With PET-OMat-S (machine-learned potential), we obtain for CoGa [No. 166] a unit cell volume (hexagonal axes) of 76.38 Å³ and a number of atoms in the cell of 6.
With r2SCAN+rVV10, we obtain for ZrNi2Si2 [I4/mmm] a unit cell volume (Z = 2) of 134.7 Å³.
Calculations on ZrWGe₂Si₂ [No. 38] with DFT-r2SCAN yield a unit cell volume of 187.7 Å³ and a number of formula units Z of 2.
With DFT-r2SCAN, we obtain for Mo₄Rh₈Co₃Ni [No. 8] a unit cell volume of 427.7 Å³, a number of formula units Z of 2 and a volume per atom of 13.36 Å³.